Simulation summary

At the HSE06 hybrid DFT level, RbCeTeCl2 in Cmcm shows a theoretical least direct gap of 1.93 eV.

According to HSE06 hybrid DFT, Nb3SBr3Cl4 in P3m1 has a theoretical least direct gap of 1.62 eV and a theoretical band gap with spin-orbit coupling of 1.62 eV.

According to HSE06 hybrid DFT, K4(S2)(CO3) in P-6m2 has a theoretical least direct gap of 3.43 eV.

According to HSE06 hybrid DFT, AgGaTeS in Cc has a theoretical least direct gap of 1.63 eV.

According to HSE06 hybrid DFT, C14H17N3O4 in P-1 has a theoretical least direct gap of 3.13 eV and a theoretical band gap with spin-orbit coupling of 3.09 eV.

At the HSE06 hybrid DFT level, C12H8Cl2N2 in P21/c shows a theoretical least direct gap of 3.13 eV and a theoretical band gap with spin-orbit coupling of 2.75 eV.

According to HSE06 hybrid DFT, Rb2LiRh3F12 in R-3m has a theoretical least direct gap of 3.58 eV, a theoretical band gap with spin-orbit coupling of 3.42 eV and a theoretical least direct gap with spin-orbit coupling of 3.42 eV.

At the HSE06 hybrid DFT level, Ho2Te4O11 in C2/c (remark: 4f levels left out) shows a theoretical least direct gap of 4.72 eV, a theoretical band gap with spin-orbit coupling of 4.60 eV and a theoretical least direct gap with spin-orbit coupling of 4.69 eV.

At the r2SCAN meta-GGA level, ZnAl2GeN4 in Pmn21 shows a theoretical least direct gap of 3.52 eV.

According to r²SCANh, Ga2Se5 in P21212 has a theoretical least direct gap of 1.87 eV, a theoretical band gap with spin-orbit coupling of 1.84 eV, a density of 4.80 g/cm³ and an energy above competing phases of 22 meV/atom.

At the HSE06 hybrid DFT level, LaLuS3 in Cmcm shows a theoretical least direct gap of 2.04 eV and a theoretical band gap with spin-orbit coupling of 1.53 eV.

At the HSE06 hybrid DFT level, TlFeW2O8 in P-3m1 shows a theoretical least direct gap of 3.76 eV and a theoretical band gap with spin-orbit coupling of 3.69 eV.